Formula  Symmetry  Theory  Result
rhombohedral lanthanum oxide fluoride  R-3m  r²SCAN  quadrupole coupling size (O) 0.212 MHz; highest NQR line (O) 0.064 MHz; field gradient Vzz (F) 0.69 ×10²¹ V/m²; field gradient's asymmetry (F) 0.00
La3Ni2B2N3  I4/mmm  r²SCAN  quadrupole coupling size (B) 1.47 MHz; highest NQR line (B) 0.734 MHz